Calculated properties

r2SCAN predicts that CrRhZnGa in No. 216 has a bulk modulus of 156 GPa.
r2SCAN predicts that Mg3Ni20P6 in Fm-3m has a bulk modulus of 189 GPa.
r2SCAN gives Y6CrGe2S14 in P1 a bulk modulus of 64 GPa.
r2SCAN gives La5Ni2Ge in No. 140 a bulk modulus of 52 GPa.